tetragonal ZnHg4Se2Te3 (I-4m2), +0.5% biaxial strain parallel to (001)
functional: DFT-r2SCAN
strain normal to the (001) plane: -0.679 %